Q: What does GGA-PBEsol give for Al3Se4 (P-43m)?
A: The magnetic moment is 0.00 μB per formula unit.

Q: What does r²SCAN give for Ti3Mn2CuO (Imm2) (remark: the magnetic order is undecided)?
A: The magnetic moment is 1.72 μB per formula unit.

Task: estimate the r2SCAN+D4 result for RhAsTe (P213).
Answer: magnetic moment 0.00 μB per formula unit

Q: What does r²SCAN give for Na10CaPdSc6O16 (C2/m)?
A: The magnetic moment is 0.00 μB per formula unit.

Q: What does r2SCAN+rVV10 give for C8H32B6CrO2 (P21/c) (remark: not the ground state; doubtful: the run may have ended in a false, metastable or unconverged electronic or spin state)?
A: The magnetic moment is 2.00 μB per formula unit.

Task: estimate the HSEsol result for Ra2ZnTeO6 (Fm-3m).
Answer: magnetic moment 0.00 μB per formula unit

Q: What does GGA-PBE give for κ-Fe3AlC (Pm-3m)?
A: The magnetic moment is 2.82 μB per formula unit.

Q: What does r²SCAN give for Pb2Ti4O9F2 (C2/m)?
A: The magnetic moment is 0.00 μB per formula unit.

Task: estimate the r²SCAN result for Ba6Pt2Zn (P-31m).
Answer: magnetic moment 0.07 μB per formula unit

Q: What does r²SCAN give for NaCaAlGeO5 (P21)?
A: The magnetic moment is 0.00 μB per formula unit.

Q: What does r²SCAN give for Mn2CdZnO4 (I-42m) (remark: not the ground state)?
A: The magnetic moment is 9.98 μB per formula unit.

Task: estimate the r²SCAN result for VSiB (I41/amd).
Answer: magnetic moment 0.00 μB per formula unit

Q: What does r²SCAN give for MnNi5 (Cmmm)?
A: The magnetic moment is 7.03 μB per formula unit.

Q: What does r²SCAN give for Ba6PdAu2 (Pnnm)?
A: The magnetic moment is 0.00 μB per formula unit.

Q: What does GGA-PBEsol give for NiGa2O4 (R3m)?
A: The magnetic moment is 0.01 μB per formula unit.

Task: estimate the r²SCAN result for Mn2NbSb (I4/mmm).
Answer: magnetic moment 5.57 μB per formula unit

Task: estimate the r²SCAN result for V11Fe6B2 (Cmmm) (remark: the magnetic order is undecided).
Answer: magnetic moment 0.00 μB per formula unit

Q: What does GGA-PBE give for Cd2MnZnO4 (Cm) (remark: another spin order may be lower)?
A: The magnetic moment is 4.86 μB per formula unit.

Q: What does r2SCANh give for Sr7Mg16CdP16 (Cm)?
A: The magnetic moment is 0.00 μB per formula unit.

Q: What does r²SCAN give for HfBeAs (P63/mmc)?
A: The magnetic moment is 0.00 μB per formula unit.

Task: estimate the r²SCAN result for HfTi2Mn (Immm).
Answer: magnetic moment 0.00 μB per formula unit

Task: estimate the PBEsol+SOC result for Mo3Co2Ni (P-6m2) (remark: another spin order may be lower).
Answer: magnetic moment 0.92 μB per formula unit

Task: estimate the PBE+U result for Eu12Fe6Au (Im-3) (remark: another spin order may be lower).
Answer: magnetic moment 74.58 μB per formula unit

Q: What does r2SCAN+rVV10 give for Tl2U2HfTe6 (C2/m)?
A: The magnetic moment is 6.00 μB per formula unit.

Q: What does r2SCAN+rVV10 give for GaAlAs2 (P3m1)?
A: The magnetic moment is 0.00 μB per formula unit.

Q: What does r²SCAN give for Sr12Ni2Sn3 (I4/mmm)?
A: The magnetic moment is 0.37 μB per formula unit.

Task: estimate the GGA-PBE result for AgCrSe2 (Fd-3m).
Answer: magnetic moment 3.0 μB per formula unit

Q: What does GGA-PBEsol give for Mn3Co4Pt (P-4m2) (remark: doubtful: a reported test of magnetic order or of stability may not show what is said of it; another spin order may be lower)?
A: The magnetic moment is 2.11 μB per formula unit.

Q: What does r²SCAN give for Cu2InGaSeS3 (P1)?
A: The magnetic moment is 0.00 μB per formula unit.

Q: What does r²SCAN give for GaGe2As (Pmn21)?
A: The magnetic moment is 0.00 μB per formula unit.

Task: estimate the r²SCAN result for Os2Be2SiPH (P1).
Answer: magnetic moment 0.00 μB per formula unit

Task: estimate the r²SCAN result for Sr2Mg2CoF10 (C2/m).
Answer: magnetic moment 0.00 μB per formula unit